r2SCAN meta-GGA gives Li4Y3BiSe8 (R-3m) an energy above the convex hull of 4 meV/atom, a cohesive energy per atom of 4.25 eV/atom, a mass density of 5.01 g/cm^3 and an energy of formation including the spin-orbit interaction of -1.650 eV/atom.

r2SCAN+U shifted to the HSE06 gap predicts that InAlVF₆ (#149) has a no(589 nm) of 1.60 and a refractive index for 589 nm light polarised parallel to the c-axis of 1.58.

PET-OMat-S (machine-learned potential) predicts that Rb3K3TeS2Se3 (R3) (+1.5% uniaxial strain along [1-100], other dimensions held) (remark: without LO-TO splitting) has a highest phonon wavenumber at q = 0 (without LO–TO splitting) of 346 cm-1.

r2SCAN+U shifted to the HSE06 gap gives Ni3VSb2(PO4)6 (R3) a n∞ of 2.13, a high-frequency dielectric constant of 4.55, a n at 589 nm of 2.23, a long-wavelength Δn of 0.128, an optical birefringence at 589 nm of 0.258 and a direct absorption onset at α = 1 μm⁻¹ of 1.23 eV.